Mg4Pd15Sn (#123)
functional: r2SCAN
unit cell volume: 307.2 Å³
number of formula units Z: 1

ZrGe5As8 (I-4)
functional: PET-MAD-S 1.6 (machine-learned potential)
unit cell volume: 631.7 Å³
number of formula units Z: 2

YCo2B2 (I4/mmm)
functional: r2SCAN
unit cell volume (Z = 2): 117.6 Å³

W2FeB2 (#71)
functional: r2SCAN
unit cell volume: 103.4 Å³
number of formula units Z: 2